First-principles data

| Formula | Space group | Theory | Remark | Energy of mixing from ScS and ScN in the Fm-3m structure [meV/atom] |
|---|---|---|---|---|
| Sc4S3N | Pm-3m | rSCAN | doubtful: it includes the strain energy of another functional's geometry | 217.0 |